First-principles data

crystal	space group	system	functional	remark	formation energy at the VBM for charge state +2 [eV]	formation energy at the VBM for charge state +1 [eV]	formation energy at the VBM for charge state 0 [eV]	formation energy at the VBM for charge state -1 [eV]	formation energy at the VBM for charge state -2 [eV]
AlZnON	Pmc21, #26	Ni_Zn center, in equilibrium with the host's decomposition products	r2SCAN with HSE06 band edges	further charges may be stable	2.62	1.67	2.66	5.72	9.86